Ca5AuSi2 (space group I4/mcm)
functional: r2SCAN meta-GGA
resistivity times mean free path along worst axis: 37.6 ×10⁻¹⁶ Ω m²

Rh2IrPt (space group Pmmm)
functional: r2SCAN meta-GGA
resistivity times mean free path along worst axis: 5.47 ×10⁻¹⁶ Ω m²

intermetallic Y2Ni2Al (space group Immm)
functional: r2SCAN meta-GGA
resistivity times mean free path along worst axis: 26.7 ×10⁻¹⁶ Ω m²

intermetallic Mn6Rh5Pt (space group Cmmm)
functional: r2SCAN meta-GGA
resistivity times mean free path along worst axis: 34.1 ×10⁻¹⁶ Ω m²

intermetallic Zr2Fe15Al2 (space group R-3m)
functional: r2SCAN meta-GGA
resistivity times mean free path along worst axis: 20.3 ×10⁻¹⁶ Ω m²
spin polarisation of current: 66 %

Fe2Pd5Pt4 (space group P2/m)
functional: r2SCAN meta-GGA
resistivity times mean free path along worst axis: 18.6 ×10⁻¹⁶ Ω m²
spin polarisation of current: 20 %

Y2Rh3Zn (space group P63/mmc)
functional: r2SCAN meta-GGA
resistivity times mean free path along worst axis: 14.5 ×10⁻¹⁶ Ω m²

intermetallic Y2MgHf (space group P4/mmm)
functional: r2SCAN meta-GGA
resistivity times mean free path along worst axis: 72.2 ×10⁻¹⁶ Ω m²